crystal; symmetry; method; result
ScYNaKSe4; P2/m, no. 10; r²SCAN; "cell volume 210.9 Å³; number of formula units Z 1"
La2S3O12; C2/c, no. 15; r²SCAN; cell volume (Z = 4) 1006 Å³
BeP2O5F2; I213, no. 199; r2SCAN+rVV10; "cell volume (Z = 12) 3281 Å³; volume per atom 27.34 Å³"
K(HF)(H2PO4); P21/c; r²SCAN; "cell volume 470.8 Å³; number of formula units Z 4"